{"formula": "VCo3Al2", "sg": "P4/mmm", "xc": "r²SCAN", "formation energy [eV per atom]": -0.41}